Calculated properties

Sc2In3YN6 (C2/m) by PBEsol -> cell volume (24 atoms) 297.1 Å³
MnK2I5Cl (I4mm, tetragonal) by r2SCAN -> cell volume (Z = 2) 673.0 Å³
GaNiFe6N2 (Fm-3m, cubic) by r2SCAN -> cell volume (Z = 4) 432.4 Å³
Cu2NdO4 (C2/c, monoclinic) by r2SCAN -> cell volume 324.8 Å³, number of formula units Z 4
orthorhombic ZnSb (Pbca, orthorhombic) by AM05 -> cell volume (Z = 8) 383.2 Å³
Ba4BiP3O10 (P1) by PBEsol -> cell volume 309.9 Å³, number of formula units Z 1, volume per atom 17.22 Å³
Fe2Pt (I4/mmm) by r2SCAN -> cell volume (Z = 2) 79.38 Å³
Mo2Ti2CN3 (Pmm2) by PBE -> cell volume 79.72 Å³, number of atoms in the cell 8
In9Au3SrBa2 (Fmm2, orthorhombic) by PET-OMAD-S (machine-learned potential) -> cell volume (Z = 4) 1595 Å³, volume per atom 26.58 Å³
Co2CaGeP (I4mm, tetragonal) by r2SCAN -> cell volume (Z = 2) 148.3 Å³
NbLi3O4 (I-42m, tetragonal) by r2SCAN -> cell volume 181.1 Å³, number of atoms in the cell 16
PtRu2GaAl2 (Cmmm) by PET-OMat-S (machine-learned potential) -> cell volume (12 atoms) 167.2 Å³
NiTaP (Pnma, orthorhombic) by PBEsol -> cell volume (12 atoms) 151.2 Å³, volume per atom 12.60 Å³
Mo4S5Se3 (Cm, monoclinic) by GFN1-xTB (tight binding) (remark: doubtful: it relaxed to a cell whose proportions differ from the given one's by over 8%) -> cell volume 449.5 Å³, number of formula units Z 2
W2GeSi (Fm-3m, cubic) by MS2 -> cell volume 230.2 Å³, number of formula units Z 4
SiGe (P3m1, trigonal) by LDA -> cell volume 164.6 Å³, number of atoms in the cell 8
TaSnO3 (C2, monoclinic) by r2SCAN -> cell volume 334.0 Å³, number of atoms in the cell 20
TaTi4O8 (C2/m, monoclinic) by r2SCAN+U+rVV10 -> cell volume 311.5 Å³, number of formula units Z 2
WVSi2 (Ibam, orthorhombic) by r2SCAN -> cell volume 431.4 Å³, number of formula units Z 8, volume per atom 13.48 Å³
Sn5Si3 (Cm, monoclinic) by rev-vdW-DF2 -> cell volume 474.6 Å³, number of formula units Z 2, volume per atom 29.66 Å³
Cs2AgTaSe4 (Fddd) by r2SCAN+rVV10 -> cell volume 2210 Å³, number of atoms in the cell 64, volume per atom 34.53 Å³
Cu4Pt6WMo (I4/mmm, tetragonal) by PBEsol -> cell volume 331.1 Å³, number of atoms in the cell 24
Cu4KS3 (P4/mmm, tetragonal) by HSE06 -> cell volume 141.7 Å³, number of formula units Z 1
Mo2WZrS8 (Pmm2, orthorhombic) by PBE+D3(BJ) -> cell volume 218.1 Å³, number of formula units Z 1, volume per atom 18.17 Å³